* tantalum aluminum carbide (Ta₅Al₃C) (space group P6₃/mcm, #193), (0001) facet, slab: large: r²SCAN r²SCAN adsorption energy of F -2.182 eV